Calculated properties

SrCu(SO₄)₂ [P-1, triclinic] / r²SCAN / stiffness matrix element C45: 2.5 GPa / stiffness matrix element C46: -0.9 GPa / stiffness matrix element C56: -9.5 GPa